Computed values

formula & symmetry & case & theory & remark & theoretical energy gap [eV] & experiment \\
\hline
Al3O4(OH) & Cc & - & DD-r²SCANH & - & 10.01 & - \\
Ba2AlGaSn2H2 & P3m1 & +2.25% uniaxial strain along [0001] & HSE06 & - & 0.97 & - \\
ordered InP$_{0.625}$Sb$_{0.375}$ & Pm, #6 & - & LDA & - & 0.00 & - \\
Y-Mg-Pd-Zn compound Y$_{3}$Mg$_{3}$PdZn$_{2}$ & P$\bar{6}$2m, #189 & - & r2SCAN & - & 0.00 & - \\
actinium niobium oxide Ac$_{5}$Nb$_{2}$O$_{12}$ & C2/m, #12 & - & HSE06 & - & 1.78 & - \\
uranium neptunium bromide UNpBr$_{6}$ & C2/m, #12 & - & HSE06 & - & 2.49 & - \\
PrAs & Fm-3m & on the r2SCAN+rVV10 structure & HSE06 & 4f levels left out & 0.00 & - \\
aluminum orthoarsenate (AlAsO$_{4}$) & I$\bar{4}$, #82 & - & DD-r²SCANH & - & 9.40 & - \\
Cd$_{4}$Hg$_{3}$S$_{6}$Se & R3m, #160 & under 2 GPa pressure & LDA & - & 0.00 & - \\
rock-salt CsH & Fm-3m & - & rev-vdW-DF2 & - & 2.19 & band gap = 4.4 eV (at zero pressure) \\
MgAgAs-type TiPtGe & - & under 10 GPa pressure & HSE12s & - & 1.59 & - \\
tellurium(IV) oxide (TeO$_{2}$) & Aea2, #41 & - & HSE06+D3(BJ) & doubtful & 0.52 & TeO2 (amorphous): optical gap = 3.79 eV (UV optical absorption) \\
SrSiO3 & Pm-3m & - & HSE06 & - & 4.83 & - \\
cadmium zinc gallium sulfide CdZnGa$_{4}$S$_{8}$ & P$\bar{4}$, #81 & - & HSE06 & - & 3.40 & - \\
InGeTe3 & R-3 & - & HSE06 & - & 1.15 & - \\
Cu$_{2}$CdSiSTe$_{2}$Se & Cm, #8 & shear strain of +2.4% between the [100] and [010] directions & GW (G₀W₀@HSE06) & - & 1.28 & - \\